Computed values

At the r2SCAN level, rhombohedral ordered Hf0.25Zr0.75Nb2 [R3m] shows a logarithmic volume derivative of the magnetic moment of 7.94 and a bulk modulus −V(∂P/∂V) of 143 GPa.
According to r2SCAN, hexagonal MnFe3 [P63/mmc] has a logarithmic volume derivative of the magnetic moment of 0.80 and a bulk modulus −V(∂P/∂V) of 140 GPa.
At the r²SCAN+U level, tetragonal MgMnTaO6 [P42nm] shows a logarithmic volume derivative of the magnetic moment of 1.04 and a bulk modulus −V(∂P/∂V) of 181 GPa.
According to r2SCAN, monoclinic Ti3Ta2Co2 [C2/m] has a logarithmic volume derivative of the magnetic moment of 6.89 and a bulk modulus −V(∂P/∂V) of 162 GPa.